First-principles data

compound & space group & method & result \\
\hline
VNi2Al & Fm-3m & SevenNet-0 (machine-learned potential) & unit-cell volume 193.8 Å³; number of atoms in the cell 16; volume per atom 12.11 Å³ \\
Cu2 In1 La1 O4 & P$\bar{3}$m1 & SevenNet-0 (machine-learned potential) & conventional cell volume 131.7 Å³; number of formula units Z 1 \\
Mo1 S1 Se1 & P$\bar{6}$m2 & PBE+D3(BJ) & conventional cell volume (Z = 2) 110.5 Å³ \\
rock-salt ScAs & Fm-3m & PET-MAD-S 1.6 (machine-learned potential) & unit-cell volume (8 atoms) 165.0 Å³ \\
Ca1 Ir1 La1 Sr2 & P4/mmm & r²SCAN-L & unit cell volume 202.2 Å³; number of formula units Z 1 \\
Ag1 Au1 Ge4 La4 & Cm & PET-OMAD-S (machine-learned potential) & cell volume 485.1 Å³; number of formula units Z 2 \\
Al4 Pb1 & I4/m & PET-OMat-S (machine-learned potential) & volume of the conventional unit cell 204.5 Å³; number of formula units Z 2 \\
Be1 Mo1 N4 Zn2 & Pna2$_{1}$ & r²SCAN+rVV10 & unit cell volume (32 atoms) 347.2 Å³; volume per atom 10.85 Å³ \\
monoclinic cupric fluoride & P2$_{1}$/c & HSE06+D3 & unit cell volume (Z = 2) 68.82 Å³ \\
BiInS2 & C2/c & r²SCAN+rVV10 & unit cell volume 399.5 Å³; number of formula units Z 4; volume per atom 24.97 Å³ \\
Al1 Zn1 Zr2 & Pmmm & MS-B86bl & cell volume (Z = 1) 75.43 Å³; volume per atom 18.86 Å³ \\
HfO2 & P42/nmc & SevenNet-0 (machine-learned potential) & unit cell volume 67.66 Å³; number of atoms in the cell 6 \\
VMoCl6 & R-3 & PBEsol & volume of the unit cell (hexagonal axes) 503.6 Å³; number of formula units Z 3 \\
B6 Mg1 Ta2 & P6/mmm & r2SCAN & conventional cell volume (9 atoms) 81.63 Å³ \\
sodium trititanate & P2$_{1}$/m & HSE06 & volume of the conventional unit cell 289.2 Å³; number of formula units Z 2 \\
Br1 O1 U1 & P4/nmm & r²SCAN+rVV10 & unit-cell volume 120.2 Å³; number of atoms in the cell 6 \\
AgZn3GaSe5 & P1 & r²SCAN+rVV10 & unit cell volume (20 atoms) 465.2 Å³ \\
Re2IrGa & Cmcm & r2SCAN & volume of the unit cell 233.4 Å³; number of atoms in the cell 16 \\
ordered InSe$_{0.5}$S$_{0.5}$ & R3m & PET-OMat-S+D3(BJ) (machine-learned potential) & unit-cell volume (hexagonal axes) 665.2 Å³; number of atoms in the cell 24; volume per atom 27.72 Å³ \\
Bi5 Na3 Ni2 O18 Sr2 & Cm & r²SCAN+U & cell volume 871.8 Å³; number of formula units Z 2 \\
W3Te4 & P63/m & PBEsol & unit cell volume (14 atoms) 326.0 Å³ \\
VCu3 & P4/mmm & MACE-MPA-0 (machine-learned potential) & cell volume (4 atoms) 49.26 Å³ \\
N3 Ta1 Th1 & Imma & r2SCAN & unit cell volume 261.8 Å³; number of atoms in the cell 20; volume per atom 13.09 Å³ \\
Cu1 Ga3 O6 & Pmna & r2SCAN & cell volume V (Z = 2) 215.4 Å³ \\
titania & P$\bar{3}$m1 & PBE & volume of the conventional unit cell 43.29 Å³; number of formula units Z 1 \\
As1 Cd1 Rb1 & P4/nmm & r²SCAN+rVV10 & conventional cell volume 172.9 Å³; number of atoms in the cell 6; volume per atom 28.81 Å³ \\
LiH$_{4}$PCO$_{3}$ & P2$_{1}$/c & rVV10 & conventional cell volume (40 atoms) 394.0 Å³; volume per atom 9.850 Å³ \\
As1 Ba1 Ir2 P1 & P3$_{1}$ & r2SCAN & cell volume V (15 atoms) 309.3 Å³ \\
S3 Se1 Ti1 Zr1 & P3m1 & rev-vdW-DF2 & unit cell volume 127.2 Å³; number of formula units Z 1; volume per atom 21.20 Å³ \\
Fe4 K1 O7 Rb1 & P6$_{3}$mc & r2SCAN & cell volume (Z = 2) 393.4 Å³; volume per atom 15.13 Å³ \\
mikasaite (ferric sulphate) & - & r²SCAN+rVV10 & cell volume (hexagonal axes) 1292 Å³; number of atoms in the cell 102 \\
Al3 Fe4 Ta1 & P4/mmm & r2SCAN & cell volume V (Z = 1) 101.3 Å³ \\